According to AM05, Ga2PN in Pmc2_1, no. 26 (remark: doubtful: it includes the strain energy of another functional's geometry) has a ΔE_mix vs. P63mc GaN and P63mc GaP of 166.8 meV atom⁻¹.